Cu2BiScSe4 in Amm2
functional: PET-OMat-S+D3(BJ) (machine-learned potential)
cell volume V (Z = 2): 389.0 Å³

rhombohedral Al2PAs in No. 166
functional: MACE-MPA-0 (machine-learned potential)
unit cell volume (hexagonal axes): 206.5 Å³
number of formula units Z: 3

cubic Li4MnF7 (lithium manganese fluoride) in No. 216
functional: SevenNet-0 (machine-learned potential)
cell volume (48 atoms): 610.6 Å³

orthorhombic Al-Ir compound Al2Ir in No. 47
functional: DFT-LDA
conventional cell volume: 82.61 Å³
number of formula units Z: 2

Ga2AlAs3 in Cc
functional: PET-OMat-S (machine-learned potential)
conventional cell volume: 569.3 Å³
number of atoms in the cell: 24

Cs3TlAu6S5 in P31m
functional: r2SCAN+rVV10
volume of the conventional unit cell (Z = 1): 469.2 Å³
volume per atom: 31.28 Å³

trigonal Y-Ag-Zn compound Y3AgZn2 in No. 164
functional: SOGGA
volume of the conventional unit cell: 132.7 Å³
number of formula units Z: 1
volume per atom: 22.11 Å³

Sc2MoMn in P4mm
functional: r2SCAN meta-GGA
volume of the conventional unit cell (4 atoms): 71.87 Å³